Computed values

- Cu$_3$NiZn$_2$ (C2/m, monoclinic): r²SCAN electric field gradient (EFG) V$_{zz}$ at nickel nuclei -1.14 ×10²¹ V/m², nickel electric field gradient (EFG) asymmetry parameter 0.98, Ni quadrupolar coupling constant C$_Q$ (absolute value) 4.46 MHz, highest ν$_{NQR}$(Ni) 2.57 MHz
- F$_6$SnZr (P2/c, monoclinic): r2SCAN+rVV10 electric field gradient (EFG) V$_{zz}$ at zirconium nuclei -5.36 ×10²¹ V/m², zirconium electric field gradient (EFG) asymmetry parameter 0.11, Zr quadrupolar coupling constant C$_Q$ (absolute value) 22.8 MHz, highest ν$_{NQR}$(Zr) 6.82 MHz, electric field gradient (EFG) V$_{zz}$ at tin nuclei -11.7 ×10²¹ V/m², tin electric field gradient (EFG) asymmetry parameter 0.27
- In$_4$IrS (Imma, orthorhombic): r²SCAN electric field gradient (EFG) V$_{zz}$ at sulfur nuclei -2.90 ×10²¹ V/m², sulfur electric field gradient (EFG) asymmetry parameter 0.05, S quadrupolar coupling constant C$_Q$ (absolute value) 4.87 MHz, highest ν$_{NQR}$(S) 2.44 MHz
- Ba$_4$Ga$_6$O$_{12}$S (I-43m, cubic): r²SCAN electric field gradient (EFG) V$_{zz}$ at sulfur nuclei 0.00 ×10²¹ V/m²
- Sr3Pd3Zn2 (Cmcm): r²SCAN electric field gradient (EFG) V$_{zz}$ at zinc nuclei 2.65 ×10²¹ V/m², zinc electric field gradient (EFG) asymmetry parameter 0.28, Zn quadrupolar coupling constant C$_Q$ (absolute value) 7.81 MHz, highest ν$_{NQR}$(Zn) 2.31 MHz
- Hf2CBi (P63/mmc): r²SCAN electric field gradient (EFG) V$_{zz}$ at bismuth nuclei -41.4 ×10²¹ V/m², bismuth electric field gradient (EFG) asymmetry parameter 0.00, Bi quadrupolar coupling constant C$_Q$ (absolute value) 422 MHz, highest ν$_{NQR}$(Bi) 70.3 MHz
- CuRh$_9$V$_2$ (P4/mmm, tetragonal): r²SCAN electric field gradient (EFG) V$_{zz}$ at vanadium nuclei 0.15 ×10²¹ V/m², vanadium electric field gradient (EFG) asymmetry parameter 0.00, V quadrupolar coupling constant C$_Q$ (absolute value) 0.187 MHz, highest ν$_{NQR}$(V) 0.040 MHz, electric field gradient (EFG) V$_{zz}$ at copper nuclei 1.27 ×10²¹ V/m², copper electric field gradient (EFG) asymmetry parameter 0.00
- LaRhH2 (P4/mmm): r²SCAN electric field gradient (EFG) V$_{zz}$ at hydrogen nuclei 0.43 ×10²¹ V/m², hydrogen electric field gradient (EFG) asymmetry parameter 0.09, H quadrupolar coupling constant C$_Q$ (absolute value) 0.030 MHz, highest ν$_{NQR}$(H) 0.023 MHz
- AgCu$_2$Se$_4$Te (I-42m, tetragonal): r2SCAN+rVV10 electric field gradient (EFG) V$_{zz}$ at tellurium nuclei 7.71 ×10²¹ V/m², tellurium electric field gradient (EFG) asymmetry parameter 0.00, electric field gradient (EFG) V$_{zz}$ at selenium nuclei 30.8 ×10²¹ V/m², selenium electric field gradient (EFG) asymmetry parameter 0.08
- K$_2$Te$_6$UY$_2$ (C2/m, monoclinic): r2SCAN+rVV10 electric field gradient (EFG) V$_{zz}$ at potassium nuclei -0.83 ×10²¹ V/m², potassium electric field gradient (EFG) asymmetry parameter 0.05, K quadrupolar coupling constant C$_Q$ (absolute value) 1.21 MHz, highest ν$_{NQR}$(K) 0.606 MHz, electric field gradient (EFG) V$_{zz}$ at yttrium nuclei 0.138 ×10²¹ V/m², yttrium electric field gradient (EFG) asymmetry parameter 0.40
- La$_2$N$_2$Zn (I4/mmm, tetragonal): r²SCAN electric field gradient (EFG) V$_{zz}$ at lanthanum nuclei 10.1 ×10²¹ V/m², lanthanum electric field gradient (EFG) asymmetry parameter 0.00, La quadrupolar coupling constant C$_Q$ (absolute value) 50.1 MHz, highest ν$_{NQR}$(La) 10.7 MHz, electric field gradient (EFG) V$_{zz}$ at zinc nuclei -8.98 ×10²¹ V/m², zinc electric field gradient (EFG) asymmetry parameter 0.00
- Ag$_2$Bi$_2$Ca (Cmcm, orthorhombic): r2SCAN+rVV10 electric field gradient (EFG) V$_{zz}$ at calcium nuclei 0.10 ×10²¹ V/m², calcium electric field gradient (EFG) asymmetry parameter 0.79, Ca quadrupolar coupling constant C$_Q$ (absolute value) 0.094 MHz, highest ν$_{NQR}$(Ca) 0.019 MHz